| formula | space group | theory | result |
|---|---|---|---|
| LiAg2Ga | Fm-3m | r2SCAN+D3(BJ) | unit-cell volume 243.1 Å³; number of formula units Z 4 |
| AgGePH3Br3 | Cc | HSE06 | unit-cell volume (Z = 4) 927.7 Å³ |
| orthorhombic AuCs₂P | Cmcm | PET-OMat-S+D3(BJ) (machine-learned potential) | unit-cell volume 548.5 Å³; number of formula units Z 4; volume per atom 34.28 Å³ |
| BeGeP2 | I-42d | r²SCAN | unit-cell volume 280.2 Å³; number of formula units Z 4; volume per atom 17.51 Å³ |